Computed values

Task: estimate the r2SCAN+rVV10 result for LiHg₄SbTe₃ [P4̄3m, #215].
Answer: formation energy -0.21 eV per atom

Q: What does HSEsol give for titanium oxybromide (TiOBr) [Pmmn, #59]?
A: The formation energy is -2.46 eV per atom.

Q: What does PET-OMat-S (machine-learned potential) give for Y2TiIrSi2 [P-4m2]?
A: The formation energy is -0.89 eV per atom.

Q: What does r2SCAN+rVV10 give for C₁₆H₁₈BrNO₂ [P2₁, #4]?
A: The formation energy is -0.18 eV per atom.

Task: estimate the PBEsol result for Pd4Ag3Sn2 [C2/m].
Answer: formation energy -0.34 eV per atom

Q: What does r²SCAN give for Co6AlSi [P4/mmm]?
A: The formation energy is -0.24 eV per atom.

Task: estimate the r²SCAN result for La2W2O7(TeO3)2 [P-1].
Answer: formation energy -2.43 eV per atom

Task: estimate the r2SCAN+U result for chromium dioxide (CrO₂) [Pnma, #62].
Answer: formation energy -2.00 eV per atom
As measured, CrO2 (P42/mnm) has a formation enthalpy of -598 kJ/mol, or -2.07 eV/atom (298 K).

Task: estimate the r2SCAN+rVV10 result for C₁₂H₇ClFN₃ [P1̄, #2].
Answer: formation energy -0.04 eV per atom

Task: estimate the r²SCAN result for Zr₄NbN₄ [I4/m, #87].
Answer: formation energy -1.73 eV per atom

Task: estimate the MACE-MPA-0 (machine-learned potential) result for MoWAl [Fmm2, #42].
Answer: formation energy -0.08 eV per atom

Q: What does HSE06 give for Ti₂Ir₂RhPt₃ [Fmmm, #69]?
A: The formation energy is -0.94 eV per atom.